First-principles data

PdVS2 (space group P63/mmc, #194); r²SCAN; volume of the unit cell 127.3 Å³; number of formula units Z 2; volume per atom 15.91 Å³
FeTe2O5Br (space group P21/c, #14); r²SCAN+U+rVV10; cell volume 1193 Å³; number of atoms in the cell 72; volume per atom 16.57 Å³
HfLi2 (space group P6/mmm); LDA; conventional cell volume 51.99 Å³; number of formula units Z 1
Mg3Zn5O8 (space group Pm); WC; cell volume V 198.8 Å³; number of formula units Z 1
Pt6SnSb (space group P4mm, #99); r²SCAN; volume of the unit cell (Z = 3) 417.1 Å³
Ta2Co9Ni (space group P4/mmm, #123); HSE06; volume of the unit cell (Z = 1) 145.7 Å³; volume per atom 12.14 Å³
KRbInLiCl6 (space group F-43m); PET-OMat-S (machine-learned potential); volume of the conventional unit cell 1085 Å³; number of atoms in the cell 40
CaTaO2N (calcium tantalum oxynitride) (space group P1, #1); HSE06; unit-cell volume (10 atoms) 131.7 Å³
Co4HfZrSi3Ge (space group Amm2, #38); MACE-MPA-0 (machine-learned potential); volume of the unit cell (20 atoms) 275.5 Å³
γ-Si3N4 (space group Fd-3m); rev-vdW-DF2; cell volume V (Z = 8) 469.8 Å³; volume per atom 8.390 Å³
MgPbSnS3 (space group P3m1); PET-OMat-S (machine-learned potential); volume of the unit cell (6 atoms) 139.4 Å³
GdCo6Ni3As5 (space group P63/mmc); PBE+U; volume of the conventional unit cell 427.2 Å³; number of atoms in the cell 30; volume per atom 14.24 Å³
In2AlCrSe6 (space group C2/c, #15); r²SCAN; unit cell volume (Z = 4) 975.2 Å³; volume per atom 24.38 Å³
Mg2SiO4 (magnesium orthosilicate) (space group P-3m1, #164); PBEsol; conventional cell volume 146.4 Å³; number of formula units Z 2
GePSe (space group Pnna, #52); r²SCAN+rVV10; volume of the conventional unit cell (Z = 8) 585.4 Å³
KAlF4 (potassium tetrafluoroaluminate) (space group I-4m2, #119); PET-OMAD-S (machine-learned potential); unit-cell volume 186.5 Å³; number of atoms in the cell 12